{"formula": "SrPdN", "sg": "P4₂/mmc", "xc": "PBEsol with the coupling to phonons", "Sommerfeld coefficient [mJ/(mol K²)]": 2.99}
{"formula": "La₄N₃", "sg": "Pm3̄m", "xc": "PBEsol with the coupling to phonons", "Sommerfeld coefficient [mJ/(mol K²)]": 10.18}
{"formula": "CuCd", "sg": "Pm-3m", "xc": "PBEsol with the coupling to phonons", "Sommerfeld coefficient [mJ/(mol K²)]": 1.59}
{"formula": "La4Th", "sg": "R-3m", "xc": "PBEsol with the coupling to phonons", "Sommerfeld coefficient [mJ/(mol K²)]": 35.09}
{"formula": "Zr₄Ga₃Ge", "sg": "Pmm2", "xc": "PBEsol with the coupling to phonons", "Sommerfeld coefficient [mJ/(mol K²)]": 12.07}
{"formula": "Sr2Hg", "sg": "I4/mmm", "xc": "PBEsol with the coupling to phonons", "Sommerfeld coefficient [mJ/(mol K²)]": 6.22}
{"formula": "A15 Mo₃Re", "xc": "PBEsol with the coupling to phonons", "Sommerfeld coefficient [mJ/(mol K²)]": 12.09}
{"formula": "LaMg₂Al", "sg": "F4̄3m", "xc": "PBEsol with the coupling to phonons", "Sommerfeld coefficient [mJ/(mol K²)]": 3.69}
{"formula": "HfBi₂", "sg": "I4/mcm", "xc": "PBEsol with the coupling to phonons", "Sommerfeld coefficient [mJ/(mol K²)]": 2.52}
{"formula": "NbAs₂S₂", "sg": "R3m", "xc": "PBEsol with the coupling to phonons", "Sommerfeld coefficient [mJ/(mol K²)]": 10.23}
{"formula": "SrCuGe₃", "sg": "I4mm", "xc": "PBEsol with the coupling to phonons", "Sommerfeld coefficient [mJ/(mol K²)]": 4.02}
{"formula": "CsCl-type RuAl", "xc": "PBEsol with the coupling to phonons", "Sommerfeld coefficient [mJ/(mol K²)]": 5.09}
{"formula": "CaPdBi", "sg": "F4̄3m", "xc": "PBEsol with the coupling to phonons", "Sommerfeld coefficient [mJ/(mol K²)]": 7.75}
{"formula": "ZnInGa3", "sg": "I4mm", "xc": "PBEsol with the coupling to phonons", "Sommerfeld coefficient [mJ/(mol K²)]": 7.77}
{"formula": "La₂ThIn", "sg": "P4/mmm", "xc": "PBEsol with the coupling to phonons", "Sommerfeld coefficient [mJ/(mol K²)]": 33.57}
{"formula": "Hf₂Ta₅In", "sg": "P4/mmm", "xc": "PBEsol with the coupling to phonons", "Sommerfeld coefficient [mJ/(mol K²)]": 38.34}